Simulation summary

At the r²SCAN level, AlInMgF6 [P312] shows a 2p orbital population per F atom (occupied states) of 5.7 and a VBM-referenced center of mass of the occupied F 2p partial DOS of -4.37 eV.
According to r²SCAN, Pd8P2Te [C2/m] has a Pd-4d N(EF) per eV per Pd atom of 0.27, a P-3p N(EF) per eV per P atom of 0.39, a Te-5s N(EF) per eV per Te atom of 0.097 and a Te-5p N(EF) per eV per Te atom of 0.49.
According to r²SCAN, YAlTeO6 [P-31c] has a heat capacity per unit mass at constant volume and 298 K of 0.465 J/g·K.
According to r²SCAN+rVV10, the cubic LaMg(111)/trigonal BaMg2Sb2(0001) interface (remark: this method failed a lab check: work of separation) has a work of interfacial separation of 1.55 J m-2.
At the HSE level, Mg replacing Y (Mg_Y) in Y2(CN2)3 (yttrium carbodiimide) [C2/m] (remark: further charges may be stable) shows an acceptor ionization energy (0/−1) of 0.61 eV and a (0/−1) charge transition level below the CBM of 2.96 eV.
At the r²SCAN level, PuY2K3O6 [C2/m] shows a net spin moment of 0.00 μ_B/atom.
According to r²SCAN, SnScLa2O [P4/mmm] has an average Bader charge of La of 1.15 e, an average Bader charge of Sc of 1.16 e, an average Bader charge of Sn of -1.94 e and an average Bader charge of O of -1.51 e.
According to r²SCAN+U+rVV10, Mn2CuCsI8 [P-3] has a plasma frequency ωp of 0.88 eV, a root mean square (RMS) electron velocity on the Fermi surface of 1.72 ×10⁵ m/s, a ρ0 × λ of 117 ×10⁻¹⁶ Ω m², a smallest intraband plasma frequency of 0.81 eV, a plasma frequency along the direction where it is highest of 0.91 eV and a product of resistivity and electron mean free path along the most favourable axis of 104 ×10⁻¹⁶ Ω m².
At the r²SCAN+rVV10 level, Ba3PN [Pmc21] shows an energy above the hull (EAH) of 40 meV atom⁻¹, a cohesive energy per atom of 3.96 eV per atom and a density of 4.92 g/cm^3.
According to r²SCAN, Pt7Pd3Mn2 [Fmmm] has a ΔEf of -0.32 eV per atom.
At the r²SCAN level, Co2ScP2 [P4/nmm] shows an imaginary dielectric function ε2 (interband only) at 0.5 eV of 33, an imaginary dielectric function ε2 (interband only) at 0.75 eV of 25, an imaginary dielectric function ε2 (interband only) at 1 eV of 17, an imaginary dielectric function ε2 (interband only) at 1.25 eV of 19, an imaginary dielectric function ε2 (interband only) at 1.5 eV of 17 and an imaginary dielectric function ε2 (interband only) at 2 eV of 16.
According to HSE, ZnRh2Sr(10-10) [R-3m] (7.6 Å film) has a work function Φ of 3.62 eV.
In experiments on unstrained Pt0.5Ni0.5 (alloy, disordered fcc, Fm-3m), the band gap is 0 eV (a metal, no gap). At the LDA level, NiPt [R-3m] (+0.5% biaxial strain in the (11-20) plane) shows a calculated band gap of 0.00 eV.
At the r²SCAN level, GaZn2PN4 [I-4] (remark: signs depend on the cell's orientation) shows an e14 of 0.53 C/m², an e15 of -0.05 C/m², an e31 of -0.08 C/m² and an e36 of 0.38 C/m².
At the r²SCAN level, CaZr(BO3)2 [R-3] shows an energy above the hull (EAH) of 9 meV atom⁻¹, a cohesive energy per atom of 6.89 eV per atom and a density of 3.64 g/cm^3.
At the r²SCAN level, clinopyroxene ScNaGe2O6 (at 600 K) shows a third-order force as a percentage of the second-order force for classical thermal displacements of 22, a four-phonon share of heat-carrying phonon scattering in per cent of 33 and a percentage contribution of tunneling to thermal conductivity of 45.
According to r²SCAN, CuPt2Zr [Pmmn] has an average Bader charge of Zr of 1.87 e, an average Bader charge of Pt of -0.97 e and an average Bader charge of Cu of 0.07 e.
At the r²SCAN+rVV10 level, Pb5Se6 [C2/m] shows a modulus of rigidity of 16 GPa and a Young's modulus of 42 GPa.
At the r²SCAN level, Ca2C2At(010) [C2/c] (8.5 Å film) shows a near-Fermi-level density of states (DOS, window half-width ≈ 0.2 eV) of 0.232 states/eV per atom.
According to r²SCAN, CuCaO2 [P4/mmm] (at 600 K) has a lattice heat conductivity of 4.9 W m-1 K-1, a phonon thermal conductivity of the isotopically pure crystal of 5.0 W m-1 K-1, a lattice contribution to the thermal conductivity with 100 nm grains of 4.3 W m-1 K-1, a phonon thermal diffusivity Dph of 1.5 mm²/s, a volumetric heat capacity at constant volume of 3.39 MJ/(m³ K) and a heat-capacity-weighted mean anharmonic linewidth relative to frequency (%) of 6.8.
At the HSE level, vanadium replacing La in rhombohedral lanthanum oxyfluoride shows a (+2/+1) charge transition level above the VBM of 2.39 eV, a (+2/+1) charge transition level below the CBM of 3.46 eV, a (+1/0) charge transition level above the VBM of 3.06 eV, a donor ionization energy (+1/0) of 2.79 eV, an acceptor ionization energy (0/−1) of 4.22 eV and a (0/−1) charge transition level below the CBM of 1.63 eV.
According to a dielectric-dependent hybrid with spin–orbit coupling, the PbSnO3/LaScxIn1−xO3 (x = 0.75) heterojunction, coherently strained to (001)-oriented PbSnO3 has a band offset VBM(PbSnO3) − VBM(LaSc0.75In0.25O3) of 0.606 eV, a calculated Eg(PbSnO3) of 3.003 eV and a calculated Eg(LaSc0.75In0.25O3) of 6.370 eV.
According to r²SCAN+U, monoclinic ferric phosphate [P21/c] (at 300 K) has an ω at 50% κph accumulation of 51 cm⁻¹ and an ω at 90% κph accumulation of 177 cm⁻¹.
According to r²SCAN, Ga8Pt3Y3 [C2/m] has a ΔEf of -0.86 eV per atom.